Simulation summary

CuAl2Se3S [P1] by DFT (r2SCAN) → magnetization M 0.14 Bohr magnetons per atom
trigonal LaMgAg₂In₂ [P-3m1] by DFT (r2SCAN) → unscreened plasma frequency 4.71 eV, Fermi velocity v_F (rms) 5.85 ×10⁵ m/s, interconnect figure of merit ρλ 13.8 ×10⁻¹⁶ Ω m², minimum plasma frequency 4.22 eV, largest principal value of ω_p 4.94 eV, ρλ along the most favorable axis 13.0 ×10⁻¹⁶ Ω m²
tetragonal Y₂Pt₄AlSn₃ [P-4m2] by DFT (r2SCAN) → real part of the dielectric function at 633 nm -2.6, imaginary permittivity ε″ at 633 nm 9.3
rhombohedral K₄ScPu₃O₈ [R-3m] by r²SCAN shifted to the HSE06 gap → calculated onset–gap separation (E_onset − E_gap) 0.01 eV, direct absorption onset at α = 10 μm⁻¹ 2.09 eV, 589 nm absorption coefficient due to k-conserving transitions 11 per μm, ideal solar cell efficiency η (thickness L = 0.5 μm, direct absorption) 24.7 %
triclinic CaAs₂P [P-1], (10-1) surface by r²SCAN+rVV10 → WF 4.86 eV
tetragonal Al₂SiTe [I-42d] by hybrid DFT (HSE06) → softest optical mode frequency at q = 0 (negative if unstable) 80.12 cm⁻¹
orthorhombic RbSc₃F₁₀ [Pmma] by DFT (r2SCAN) → r2SCAN gap without SOC 6.39 eV
tetragonal BaMg₂Sb₂ [I4/mmm] by PET-MAD-S 1.6 (machine-learned potential) → mean phonon thermal conductivity κ_ph at a temperature of 300 K 2.348 W/(m·K), lattice contribution to the thermal conductivity normal to the c axis at 300 K 2.816 W/(m·K), c-axis phonon thermal conductivity κ_ph at T = 300 K 1.410 W/(m·K), isotopically pure lattice thermal conductivity κ_pure at 300 K, averaged over x, y and z 2.497 W/(m·K)
orthorhombic LaYRh₂ [Amm2] by DFT (r2SCAN) → compression modulus 91 GPa
trigonal CaFeTeO₆ [P312] by r²SCAN+U → distance between the nearest tellurium and oxygen atoms 1.93 Å, distance between the nearest iron and oxygen atoms 1.95 Å, distance between the nearest calcium and oxygen atoms 2.39 Å
HfZr₂Se₃Te₃, tellurium-site arsenic (site 3 of 3) in a sheet, 1 in 9 by DFT (r2SCAN) → substitution energy 0.91 eV
SrRhGa2 [Cmcm] by DFT (r2SCAN) → elastic stiffness constant C11 132 GPa, elastic stiffness constant C12 28.3 GPa, elastic stiffness constant C13 76.1 GPa, elastic stiffness constant C22 79.1 GPa, elastic stiffness constant C23 33.0 GPa, elastic stiffness constant C33 103 GPa
MnTi(PO4)2 [R3] by r²SCAN+U → magnetization M 0.14 Bohr magnetons per atom
amorphous Co₀.₇₄Zr₀.₁₉Mo₀.₀₇ alloy by DFT (r2SCAN) (remark: a learned potential made the glass) → density 8.44 g cm⁻³
triclinic Mg₈Cd₈O₁₅S [P1] by r²SCANh → calculated band gap E_g 2.63 eV
monoclinic C₁₆H₁₄N₂OS [P2₁] by r²SCAN+rVV10 shifted to the HSE06 gap → calculated onset–gap separation (E_onset − E_gap) 0.00 eV, direct absorption onset at α = 10 μm⁻¹ 2.75 eV, 589 nm absorption coefficient due to k-conserving transitions 0.00 per μm, ideal solar cell efficiency η (thickness L = 0.5 μm, direct absorption) 8.8 %
triclinic Bi₂O(SO₄)₂ [P-1], conduction electrons by hybrid DFT (HSE06) → S (300 K, doping 1e+18 cm⁻³) -598 uV/K, S (300 K, doping 1e+19 cm⁻³) -400 uV/K, S (300 K, doping 1e+20 cm⁻³) -200 uV/K, S (300 K, doping 1e+21 cm⁻³) -7 uV/K
SiO2 [I41/amd] by DFT (r2SCAN) → calculated band gap E_g 7.17 eV; vs experimental value: SiO2 (amorphous, fused silica): band gap = 9.0 eV (298 K)
cubic CsK₂Sb, valence-band holes by r²SCAN with spin–orbit coupling → S (600 K, doping 1e+18 cm⁻³) 733 uV/K, S (600 K, doping 1e+19 cm⁻³) 535 uV/K, S (600 K, doping 1e+20 cm⁻³) 337 uV/K, S (600 K, doping 1e+21 cm⁻³) 144 uV/K
triclinic TaTe₄I [P-1] by r²SCAN+rVV10 shifted to the HSE06 gap → calculated onset–gap separation (E_onset − E_gap) 0.15 eV, direct absorption onset at α = 10 μm⁻¹ 1.01 eV, 589 nm absorption coefficient due to k-conserving transitions 32 per μm, ideal solar cell efficiency η (thickness L = 0.5 μm, direct absorption) 20.5 %
tetragonal ScCrTaO₆ [P4₂nm] by r²SCAN+U → electric field gradient (EFG) V_zz at scandium nuclei 2.79 ×10²¹ V/m², EFG asymmetry parameter η at the Sc site 0.64, unsigned quadrupole coupling constant (QCC) of Sc 14.8 MHz, frequency of the uppermost Sc NQR line 3.04 MHz, electric field gradient (EFG) V_zz at chromium nuclei -8.60 ×10²¹ V/m², EFG asymmetry parameter η at the Cr site 0.18
monoclinic CdSbI [P2₁/m] by r²SCAN+rVV10 → elastic stiffness constant C46 0.8 GPa
HfNi [Pnma] by DFT (r2SCAN) → mean formation energy of a set of vacancies 2.17 eV
chalcopyrite BeGeAs₂, hydrogen in an interstitial position by r²SCAN with HSE06 band edges → ε(+1/-1) − E_v 0.87 eV, E_c − ε(+1/-1) 0.43 eV
trigonal CeSnCl₆ [P-31c], Mössbauer hyperfine parameters of 119Sn by r²SCAN+rVV10 → Sn isomer shift δ (vs. CaSnO₃ or SnO₂) 4.06 mm/s, Sn Mössbauer ΔE_Q 0.03 mm/s, electric field gradient (EFG) V_zz at tin nuclei -0.34 ×10²¹ V/m², EFG asymmetry parameter η at the Sn site 0.00
AgMgF3 [R-3c] by r²SCAN shifted to the HSE06 gap → refractive index extrapolated to infinite wavelength 1.57, electronic contribution to the dielectric constant 2.46, real part of the complex refractive index at 589 nm 1.58, Δn (long-wavelength limit) 0.003, double refraction for 589 nm light 0.003, V_d 65
rhombohedral LiRhO₂(0001) on top of tetragonal CuAlS₂(101) by r²SCAN+rVV10 with HSE06 band edges → valence band offset (LiRhO₂ relative to CuAlS₂) 0.962 eV, conduction band offset (LiRhO₂ relative to CuAlS₂) 1.21 eV
Ba4ZrAs4 [P42/nmc], at 600 K by r²SCAN+rVV10 → cutoff frequency for 50% of the phonon heat transport in 100 nm grains 32 cm⁻¹, cutoff frequency for 90% of the phonon heat transport in 100 nm grains 81 cm⁻¹
orthorhombic Y₄Ru₂Zn₂BC [Pmma], 2 + 2 superlattice by hybrid DFT (HSE06) (remark: doubtful: it includes the strain energy of another functional's geometry) → ΔH_f -0.44 eV atom⁻¹
orthorhombic ordered W₀.₃₇₅Mo₀.₆₂₅ [Imm2] by HISS → atomic volume 15.5 Å3/atom
orthorhombic CaGdO(BO₃) [Pnma] by r²SCAN shifted to the HSE06 gap → direct absorption onset at α = 1 μm⁻¹ 6.10 eV, calculated onset–gap separation (E_onset − E_gap) 0.28 eV, direct absorption onset at α = 10 μm⁻¹ 6.60 eV, 589 nm absorption coefficient due to k-conserving transitions 0.00 per μm, ideal solar cell efficiency η (thickness L = 0.5 μm, direct absorption) 0.0 %
monoclinic Ca₂Au₂GaSn₃ [Cm], at 0.5 GPa by vdW-DF-cx (remark: doubtful: the result may owe much to the strain of another method's geometry) → density of states within about 0.2 eV of the Fermi energy 0.315 states/eV per atom